Simulation summary

Q: What does DFT (r2SCAN) give for a Zn₃MoN₄(010) slab [Pmn2₁, #31] (Zn₂N₂ termination above ZnMoN, from the bulk band edges)?
A: The surface electron affinity is 3.2 eV.

Q: What does hybrid DFT (HSE06) give for a Cs₂HgF₄(001) slab [I4/mmm, #139] (7.1 Å film)?
A: The surface electron affinity is 2.0 eV.

Q: What does hybrid DFT (HSE06) give for a delafossite CuAlO₂(112̄0) slab [R3̄m, #166] (CuAlO₂ termination above CuAlO₂, from the bulk band edges)?
A: The surface electron affinity is 1.9 eV.

Task: estimate the DFT (r2SCAN) result for a SrCa₂O₃(213̄2) slab [P3̄m1, #164] (SrCa₂O₃ termination above SrCa₂O₃, from the bulk band edges).
Answer: surface electron affinity 0.2 eV

Task: estimate the r2SCAN+rVV10 result for a 2D sheet of HfTi₂Se₆ [P3̄1m, #162] (1 layer).
Answer: surface electron affinity 5.4 eV

Q: What does hybrid DFT (HSE06) give for a Rb₂WO₄(201̄) slab [C2/m, #12] (Rb termination above O, from the bulk band edges)?
A: The surface electron affinity is -0.4 eV.

Q: What does hybrid DFT (HSE06) give for a Rb₂AgAsS₄(001) slab [P1̄, #2] (Ag termination above 2 S, from the bulk band edges)?
A: The surface electron affinity is 2.5 eV.

Q: What does r2SCAN+rVV10 give for an AgCd₂GaSe₄(110) slab [I4̄2m, #121] (Se termination above 2 Cd, from the bulk band edges)?
A: The surface electron affinity is 5.0 eV.

Q: What does BLYP give for the (11-20) surface of RbTlS [P3m1] (10.7 Å film)?
A: The surface electron affinity is 2.0 eV.

Task: estimate the hybrid DFT (HSE06) result for a 2D sheet of Ca₂HgI₄ [R3̄m, #166] (1 layer).
Answer: surface electron affinity 2.4 eV

Task: estimate the r2SCAN+U result for the (10-2) surface of Cs2Mn(SO4)2·6H2O [P21/c] (ending in H over H and H, from the bulk band edges).
Answer: surface electron affinity 0.8 eV

Q: What does DFT (r2SCAN) give for a ZrS(001) slab [I4₁md, #109] (S termination above Zr, from the bulk band edges)?
A: The surface electron affinity is 4.2 eV.

Task: estimate the DFT (r2SCAN) result for a Ge₅Si₁₁(001) slab [P1, #1] (half a layer of Ge termination above Si, Ge and Ge, from the bulk band edges).
Answer: surface electron affinity 4.2 eV

Q: What does hybrid DFT (HSE06) give for a cubic SnWO₄(100) slab (O termination above O, from the bulk band edges)?
A: The surface electron affinity is 3.1 eV.

Q: What does hybrid DFT (HSE06) give for the (11-1) surface of Cu2Al2TeS3 [C2] (ending in Al over 2 S, from the bulk band edges)?
A: The surface electron affinity is 3.5 eV.

Task: estimate the DFT (r2SCAN) result for the (11-20) surface of Nd3MnAlS7 [P63] (ending in Nd over NdS2, from the bulk band edges) (remark: 4f levels left out).
Answer: surface electron affinity 2.1 eV

Task: estimate the DFT (r2SCAN) result for the (110) surface of MgInBi [F-43m] (5.0 Å film).
Answer: surface electron affinity 3.6 eV

Task: estimate the hybrid DFT (HSE06) result for a KNd₂CuS₄(001) slab [Cmcm, #63] (KCuS termination above S, from the bulk band edges) (remark: 4f levels left out).
Answer: surface electron affinity 3.5 eV

Task: estimate the hybrid DFT (HSE06) result for a Mg₂B₂O₅(101̄) slab [P1̄, #2] (O termination above Mg, from the bulk band edges).
Answer: surface electron affinity 0.3 eV

Task: estimate the DFT (r2SCAN) result for the (001) surface of BaLa2In2O7 [P42/mnm] (ending in Ba2O2 over O, from the bulk band edges).
Answer: surface electron affinity 0.6 eV

Task: estimate the DFT (r2SCAN) result for a NaCN phase III(111) slab (N termination above Na, from the bulk band edges).
Answer: surface electron affinity 1.4 eV

Q: What does hybrid DFT (HSE06) give for the (100) surface of K2Be(SeO4)2·2H2O [P21/c] (ending in O over O and H, from the bulk band edges)?
A: The surface electron affinity is 2.4 eV.

Task: estimate the DFT (r2SCAN) result for a Zn₄V₂O₉(001) slab [P2₁, #4] (2 O (out of 3 O) termination above O, V, half a layer of V, O, ZnO, O (out of 3 O) and 2 O, from the bulk band edges).
Answer: surface electron affinity 6.3 eV

Q: What does hybrid DFT (HSE06) give for a BaCa₆O(PO₄)₄(112̄0) slab [R3̄m, #166] (2 Ca termination above 4 O, from the bulk band edges)?
A: The surface electron affinity is -1.0 eV.